Computed values

According to r2SCAN, γ-titanium monohydride (space group P42/mmc) has a mean interband ε2 from 800 to 2500 nm of 28.
According to r2SCAN, CuAuSn3 (space group P-1) has an interband ε2 (0.5 eV) of 193, an interband ε2 (0.75 eV) of 97, an interband ε2 (1 eV) of 59, an interband ε2 (1.25 eV) of 43, an interband ε2 (1.5 eV) of 30 and an interband ε2 (2 eV) of 18.
According to r²SCAN+rVV10, SrS2 (strontium disulfide) (space group I4/mcm) has a shear modulus of 33 GPa and a Young's modulus of 83 GPa.
At the r²SCAN with HSE06 band edges level, a Sn-on-S antisite defect (SnS) in SnS2 (tin disulfide) (space group Fd-3m) (Δμ at the growth limit of lowest defect ΔHf) (remark: further charges may be stable) shows a formation energy with Fermi level at valence band top (charge +4) of -3.62 eV, a formation energy with Fermi level at valence band top (charge +3) of -2.33 eV, a formation energy with Fermi level at valence band top (charge +2) of -1.07 eV, a formation energy with Fermi level at valence band top (charge +1) of 0.65 eV, a formation energy with Fermi level at valence band top (charge 0) of 2.37 eV and a formation energy with Fermi level at valence band top (charge -1) of 4.47 eV.
At the r2SCAN level, La2NiIr3Si4 (space group P-4m2) shows a mean Bader charge (La) of 1.60 e, a mean Bader charge (Ni) of -0.22 e, a mean Bader charge (Ir) of -1.88 e and a mean Bader charge (Si) of 0.67 e.
According to r²SCAN+U, SrNi(SeO4)2 (space group R-3) (at a temperature of 300 K) has a cubic forces at classical thermal displacements percent of harmonic of 15, a four phonon percent of heat carrying phonons scattering of 16 and a tunnelling percent of conductivity of 21.
According to r2SCAN, the 193Ir Mössbauer spectrum of Mg4RhIrSi2 (space group P-6m2) has an isomer shift against Ir metal (Ir) of 0.72 mm/s.
According to r²SCAN+rVV10, In2GeCl2Br2 (space group Immm) has a formation energy of -0.87 eV per atom.
According to r2SCAN, Mg2Ni3In (space group R-3m) has a volume of 15.0 Å³ per atom.
At the HSE06 level, NaTlMnH6 (space group F-43m) (remark: not the ground state) shows a largest spin moment on one atom of 3.182 μB.
According to r2SCAN, ZnGa4As4S (space group R3m) has a vibrational free energy (50 K) of 34 meV/atom, a vibrational free energy (100 K) of 30 meV/atom, a vibrational free energy (200 K) of 12 meV/atom, a vibrational free energy (298 K) of -16 meV/atom, a vibrational free energy (600 K) of -146 meV/atom and a vibrational free energy (1000 K) of -376 meV/atom.
At the r2SCAN level, Sr3MoO6 (space group R-3) (at 600 K) shows a lattice thermal conductivity (a) of 2.9 W/(m K), a lattice thermal conductivity (b) of 2.9 W/(m K) and a lattice thermal conductivity (c) of 2.4 W/(m K).
According to r2SCAN, LiPd5Tl2 (space group I4/mmm) has a mean Bader basin volume (Li) of 3.4 Å³, a mean Bader basin volume (Pd) of 18.0 Å³ and a mean Bader basin volume (Tl) of 19.1 Å³.
According to r2SCAN, YPt6Ga4 (space group P-6m2) has a mean Bader basin volume (Y) of 15.1 Å³, a mean Bader basin volume (Pt) of 19.9 Å³ and a mean Bader basin volume (Ga) of 11.3 Å³.
At the HSE06 level, Li2PbMnF6 (space group R3) shows a calculated least direct gap of 5.37 eV and a calculated band gap with spin-orbit coupling of 4.97 eV.
At the r²SCAN+rVV10 level, (NH3)2·H2O (space group P21/c) shows an electron effective mass of 0.51 electron masses.
At the r2SCAN level, TiNbB4 (space group P6/mmm) shows a plasma frequency of 6.82 eV, a rms Fermi velocity of 8.23 ×10⁵ m/s, a resistivity times mean free path of 8.90 ×10⁻¹⁶ Ω m², a lowest plasma frequency of 6.76 eV, a highest plasma frequency of 6.84 eV and a resistivity times mean free path along best axis of 8.79 ×10⁻¹⁶ Ω m².
At the r²SCAN shifted to the HSE06 gap level, LiSr2Al(CN2)4 (space group C2/c) shows a refractive index at long wavelengths of 1.80, an electronic permittivity of 3.23, a refractive index at 589 nm of 1.83, a birefringence at long wavelengths of 0.558, a birefringence at 589 nm of 0.601 and a Abbe number of 35.
According to r²SCAN+rVV10 with HSE06 band edges, F-43m LiAlSi(110) on P3m1 CuScS2(11-20) has a valence offset (film less substrate) of 0.853 eV and a conduction offset (film less substrate) of -0.532 eV.
At the r2SCAN level, Sr3AlN3 (space group P63/m) shows a mean Bader basin volume (Sr) of 19.7 Å³, a mean Bader basin volume (Al) of 6.5 Å³ and a mean Bader basin volume (N) of 23.0 Å³.
According to r2SCAN, PbTiV2O8 (space group Cc) has a mean Bader charge (Pb) of 1.56 e, a mean Bader charge (Ti) of 2.41 e, a mean Bader charge (V) of 2.27 e and a mean Bader charge (O) of -1.06 e.
At the optPBE-vdW level, Mn2Al (space group I4/mmm) shows an elastic Debye temperature of 637.6 K.
According to r²SCAN+D3(BJ)+SOC, PtRhB2 (space group I-4m2) (at 3 gigapascals) has a density of states within about 0.2 eV of the Fermi level of 0.460 states/eV per atom and a mean Fermi velocity of 4.826 10⁵ m/s.
According to PBEsol, Cd3Zn4S5Se2 (space group R3m) has a formation energy of -0.65 eV per atom.